the Boltzmann equation for a metal (on r²SCAN's electron-phonon coupling, with PBEsol's spin-orbit correction) run on cubic Tc₂TiSb (Fm-3m, #225) finished: r2SCAN electron mean free path at 300 K, including any spin-orbit correction = 10.9 nm, resistivity due to electron-phonon scattering at 300 K = 11.97 micro-ohm cm, ρ(300 K) for 8 nm × 8 nm wire (r2SCAN, SOC-corrected where applicable) = 22.8 micro-ohm cm, electron Drude lifetime τD at T = 300 K from r2SCAN, with spin–orbit correction if any = 22.8 fs, ratio of worst-direction to best-direction resistivity in r2SCAN, after any SOC correction = 1.00, r2SCAN electron-phonon resistivity at 300 K in the lowest-resistivity direction, including any SOC correction = 11.97 micro-ohm cm
phonons alone in r²SCAN, at 300 K run on B2 AlRh finished: r2SCAN electron mean free path at 300 K, including any spin-orbit correction = 58.9 nm, resistivity due to phonon scattering at 300 K, calculated with the r2SCAN functional and any correction for spin-orbit interaction = 4.22 micro-ohm cm
the Boltzmann equation for a metal (on r²SCAN's electron-phonon coupling, with PBEsol's spin-orbit correction) run on monoclinic Ta₂Hf₂C₃ (C2/m, #12) finished: r2SCAN electron mean free path at 300 K, including any spin-orbit correction = 8.3 nm, resistivity due to electron-phonon scattering at 300 K = 23.26 micro-ohm cm, ρ(300 K) for 8 nm × 8 nm wire (r2SCAN, SOC-corrected where applicable) = 31.7 micro-ohm cm, electron Drude lifetime τD at T = 300 K from r2SCAN, with spin–orbit correction if any = 14.5 fs, ratio of worst-direction to best-direction resistivity in r2SCAN, after any SOC correction = 2.01, r2SCAN electron-phonon resistivity at 300 K in the lowest-resistivity direction, including any SOC correction = 16.18 micro-ohm cm
phonons alone in r²SCAN, at 300 K run on orthorhombic In₂Zn₃Sr₃ (Cmcm, #63) finished: r2SCAN electron mean free path at 300 K, including any spin-orbit correction = 4.6 nm, resistivity due to electron-phonon scattering at 300 K = 59.66 micro-ohm cm